Simulation summary

carbon diselenide (CSe2) in #64, at 4.5 GPa by HSE06+D3 → min. optical phonon freq. at Γ (imag. as negative) 50.08 cm^-1